Calculated properties

defect chalcopyrite Ga2HgTe4, hole carriers | HSE06 with spin–orbit coupling | S at carrier concentration 1e+18 cm⁻³ and T = 900 K: 602 μV K⁻¹ | S at carrier concentration 1e+19 cm⁻³ and T = 900 K: 408 μV K⁻¹ | S at carrier concentration 1e+20 cm⁻³ and T = 900 K: 234 μV K⁻¹ | S at carrier concentration 1e+21 cm⁻³ and T = 900 K: 98 μV K⁻¹
TlTeS3 (C2/m) | HSE06 | computed band-gap energy: 0.88 eV
CH3NH3TlGe2Cl6 (P1) | HSE06 | computed direct band gap: 3.80 eV
Cs4BaCaCl4IBr3 (Amm2) | r2SCAN | cell volume per atom: 42.6 Å3/atom
AuAgS4 (P2/c) | r2SCAN | mean onsite force constant of the silver atoms: 41 N/m | mean onsite force constant of the gold atoms: 212 N/m | mean onsite force constant of the sulfur atoms: 154 N/m
CdSeS (Pmn21) | r2SCAN | ρ_calc: 5.24 g cm⁻³ | E_hull (compound itself excluded from the hull): 113 meV/atom | crystal binding energy relative to isolated atoms: 2.61 eV/atom
Cr2MoF8 (C2/m) | HSE06 | highest Cr on-site moment magnitude within atom-centered spheres: 2.77 Bohr magnetons | highest Mo on-site moment magnitude within atom-centered spheres: 1.73 Bohr magnetons
cubic K3Sb | r²SCAN and r²SCAN+rVV10 | static k value: 14.2